DFT results

anti-ThCr2Si2-type Gd2BiO2 (001) on trigonal ZrSe2 (0001) was studied in r2SCAN+rVV10, where its shortest distance across the interface equals 2.77 Å and its interface dipole potential equals -1.22 eV. In on Sn's site next to Zn on Sn's site in rutile SnO2 (P42/mnm) was studied in HSE06 (remark: the host may rearrange around In_Sn–Zn_Sn(0); the host may rearrange around In_Sn–Zn_Sn(-1)), where its acceptor ionization energy (0/−1) equals 1.35 eV and its (0/−1) defect level below the bottom of the conduction band equals 1.49 eV.